According to r2SCAN+SOC, cobaltite (cobalt arsenide sulfide) (remark: The undoped crystal's own electrons and holes change the coefficient by 10 μV/K or more up to 10¹⁸ per cm³ at 900 K, and the second set's often at heavier doping and lower temperature too. Those values hang on the gap, and on giving electrons and holes the same relaxation time. r2SCAN usually makes a gap too narrow. HSE06 gives these bands a gap of 1.73 eV) has a relaxation-time-normalized electrical conductivity of the undoped crystal parallel to the a axis at 600 K of 0.00055 ×10¹⁸ per Ω m s, a relaxation-time-normalized electrical conductivity of the undoped crystal parallel to the a axis at 900 K of 0.033 ×10¹⁸ per Ω m s, a relaxation-time-normalized electrical conductivity of the undoped crystal parallel to the b axis at 600 K of 0.00056 ×10¹⁸ per Ω m s, a relaxation-time-normalized electrical conductivity of the undoped crystal parallel to the b axis at 900 K of 0.033 ×10¹⁸ per Ω m s, an intrinsic σ/τ along c at 600 K of 0.00050 ×10¹⁸ per Ω m s and an intrinsic σ/τ along c at 900 K of 0.031 ×10¹⁸ per Ω m s.
At the r2SCAN level, Zr2Ti in P-62m shows a mean atomic volume of 21.6 Å³/atom.
According to r2SCAN, FeNiRh in No. 107 (remark: elastically unstable) has a crystallographic density Dx of 9.65 g cm⁻³.
At the MGGAC level, Mg2SiO4 (dimagnesium silicate) in No. 164 shows a median energy of optical excitations of 13.86 eV.
According to r2SCAN, Au4Ge4La3 in No. 12 has a germanium 4s occupation number per atom of 1.4, an occupied Ge 4s band centre relative to EF of -8.80 eV, a germanium 4p occupation number per atom of 3.1 and an occupied Ge 4p band centre relative to EF of -2.95 eV.
According to r2SCAN, against HSE06's band edges, Nb_Th in Se5Th2 in No. 60 has a donor ionization energy of 1.31 eV, an acceptor level above the VBM of 0.40 eV and an energy separation between the deepest defect level and the nearest band edge of 0.40 eV.
According to SOGGA11, Ge_C in CN3Zr4 in No. 123 (1 in every 4 substituted) has an energy of substitution of 4.45 eV.
According to r2SCAN, BMg2Rh2Sr in No. 123 has an abs(CQ) for B of 1.78 MHz and a highest B NQR frequency of 0.891 MHz.
According to r2SCAN, IrMg5 in No. 12 has a Fermi-level DOS including spin-orbit effects of 0.30 per eV per atom and an E_coh with spin-orbit coupling of 2.66 eV atom⁻¹.
According to r2SCAN, Y5CuIn4 in P4/mmm has a N_4d(EF) of Y in states/(eV·Y atom) of 0.82, a N_3d(EF) of Cu in states/(eV·Cu atom) of 0.15, a N_5s(EF) of In in states/(eV·In atom) of 0.042 and a N_5p(EF) of In in states/(eV·In atom) of 0.25.
At the r2SCAN level, Pt3Si in No. 12 shows a N_5d(EF) of Pt in states/(eV·Pt atom) of 0.15 and a N_3p(EF) of Si in states/(eV·Si atom) of 0.098.
At the r2SCAN level, Ge2O6TiZr in No. 6 shows a harmonic average of the effective mass of holes over crystal directions of 1.521 m_e.
At the r2SCAN level, Y4Ni3Sn in Pmm2 shows an imaginary part of the dielectric constant due to interband transitions at 3 eV of 9.6 and an imaginary part of the dielectric constant due to interband transitions at 5 eV of 5.9.
According to r2SCAN+U, FeVF6 in R-3 (at 300 K) has a lattice thermal conductivity (kL) of 7.9 W/(m·K), a phonon thermal conductivity of the isotopically pure crystal of 7.9 W/(m·K), a κ_lat (grain size 100 nm) of 6.2 W/(m·K), a lattice thermal diffusivity αL of 2.9 mm²/s, a CV of 2.75 MJ/(m³ K) and a heat-capacity-weighted anharmonic phonon linewidth as a percentage of frequency of 2.4.
At the sX-LDA level, HfZrO4 (hafnium zirconate) in No. 88 shows a calculated band gap of 5.74 eV.
At the r2SCAN level, Fe2La3 in No. 12 shows a largest on-site spin moment (sphere-integrated) of 2.73 μB.
At the PBEsol level, Cr_Co in CoCu2O5Si in No. 12 (1 in every 4 substituted) (remark: doubtful: the moment doesn't fit the electron count, so bands are partly filled on this k-mesh) shows a density of states N(E) averaged over approximately EF ± 0.4 eV of 0.518 states/eV per atom, a spin polarization near the Fermi level of -35.61 %, a total spin moment ms of the cell of 14.67 μB and a maximum local spin moment of 2.533 μB.
At the HSE06 level, the (Y_Hf–S_O) defect complex in monoclinic hafnium(IV) oxide (remark: a level of S_O–Y_Hf may be missing) shows a metastable (+1/0) thermodynamic transition level above the valence band edge of 2.68 eV, a metastable (+1/0) thermodynamic transition level below the conduction band edge of 3.00 eV, a metastable (0/-1) thermodynamic transition level above the valence band edge of 1.89 eV and a metastable (0/-1) thermodynamic transition level below the conduction band edge of 3.80 eV.
At the r2SCAN+U level, Ca2Cu3O4Br2 in I4/mmm shows a magnetic moment of 0.09 μB/atom.
At the r2SCAN+rVV10 level, a film of Nb (110) on N-terminated Ti3AlN (001) (antiperovskite structure) shows a work of interfacial separation per unit area of 3.54 J/m2, a W_adh (upper limit 2 × metal surface energy) of 3.54 J/m2, a contact angle of 64.7 degrees and a separation between the metal and substrate slabs of 2.13 Å.
According to r2SCAN, Mg8RhZn2 in C2/m has a G of 27.8 GPa, an E-modulus of 70.5 GPa, a ν of 0.27, a crystallographic density Dx of 3.38 g cm⁻³, a K of 50.5 GPa and a universal anisotropy index A^U of 0.83.
According to r2SCAN, FeLa4Si in No. 2 has a crystallographic density Dx of 6.00 g cm⁻³.
According to r2SCAN+U, BaCaCo2Fe2O7 in No. 1 has a C44 of 34.6 GPa, a C55 of 31.5 GPa, a C66 of 36.0 GPa, a C14 of -1.1 GPa, a C15 of 1.1 GPa and a C16 of 0.8 GPa.
At the r2SCAN level, the 99Ru nuclear gamma resonance (NGR) spectrum of Al2RuSc in No. 11 shows a δIS (Ru, rel. to Ru metal) of -0.17 mm/s, a Ru quadrupole coupling constant of -0.45 mm/s, a Ru-site Vzz of -5.78 ×10²¹ V/m² and an EFG asymmetry parameter η at the Ru site of 0.39.
According to r2SCAN, Au3Ba2BiIn4 in No. 115 has a ρλ figure of merit along the worst transport axis of 71.6 ×10⁻¹⁶ Ω m².
According to r2SCAN+U+rVV10, Cl2H2MgNiO2 in No. 156 has an energy above the hull (EAH) of 40 meV atom⁻¹ and a crystallographic density Dx of 3.17 g cm⁻³.
According to r2SCAN+rVV10 shifted to the HSE06 gap, Cs2S3Th in No. 12 has an index of refraction at 589 nm for light polarized perpendicular to the ab-plane of 2.15, a RI at 589 nm (along b) of 2.19 and an a-axis refractive index at 589 nm of 2.20.
At the r2SCAN+rVV10 level, Au2BaLaSb2 in No. 194 shows a mean atoms-in-molecules (AIM) basin volume for Ba of 28.7 Å3, a mean atoms-in-molecules (AIM) basin volume for La of 21.7 Å3, a mean atoms-in-molecules (AIM) basin volume for Au of 27.8 Å3 and a mean atoms-in-molecules (AIM) basin volume for Sb of 33.0 Å3.
At the r2SCAN+U level, Sr2NiMoO6 (strontium nickel molybdate) in No. 225 shows a magnetic moment of 0.00 μB/atom.
According to r2SCAN, CuNaS in No. 194 has a calculated band gap of 0.76 eV.
At the r2SCAN+rVV10 level, At6CdFr2Sr in No. 87 shows a compression modulus of 18 GPa.
At the HSE06+D3(BJ) level, CdGa2SnO6 in P-3m1 shows a calculated minimum vertical band gap of 0.794 eV.